According to HSE06, interstitial O in Dy(IO3)3 (P21/c) (remark: 4f levels left out) has a (3+/2+) charge transition level above the VBM of 0.19 eV, a (3+/2+) charge transition level below the CBM of 4.72 eV, a (2+/+) charge transition level above the VBM of 1.35 eV, a (2+/+) charge transition level below the CBM of 3.55 eV, a (+/0) charge transition level above the VBM of 1.38 eV and a donor ionization energy (+/0) of 3.52 eV.

According to r2SCAN+U, Ba2CuMgMn2F14 (P-1) has a bulk elastic modulus of 57 GPa.

According to PBEsol+SOC, NbO-type WN has an electron-phonon resistivity at 300 K of 18.0 μΩ·cm.

According to vdW-DF-cx, a neutral v_Se center (site 5 of 7) in InGa7TeSe7 (P1) (32 atoms per supercell) has a theoretical largest energy gap near the Fermi level of 0.228 eV and a theoretical E_LUMO − E_HOMO of 0.228 eV.

According to SevenNet-l3i5 (machine-learned potential), Zr4Pt2NiPd (Pm) has an average volume per atom of 18.8 Å^3/atom.

According to r2SCAN+rVV10 with HSE06 band edges, the tetragonal ZrO2(001)/scheelite-type ZrGeO4(001) heterointerface has a valence-band offset (ZrO2 minus ZrGeO4) of 0.192 eV and a conduction-band offset (ZrO2 minus ZrGeO4) of 0.0621 eV.

At the r2SCAN shifted to the HSE06 gap level, MnInAlS4 (Imma) shows a theoretical onset–gap separation (E_onset − E_gap) of 1.43 eV, a direct absorption onset at α = 10 μm⁻¹ of 3.64 eV, a direct absorption coefficient at 589 nm of 0.097 per μm and an ideal solar cell efficiency for a 0.5 μm thick absorber with direct absorption only of 5.8 %.

According to r2SCAN+rVV10, RbAuBr2Cl (C2/m) has a hole effective mass along the b axis of 0.15 m₀, a hole band mass in a direction inclined at 5° to [001] of 0.27 m₀ and a hole effective mass at 5° from the a* axis of 1.3 m₀.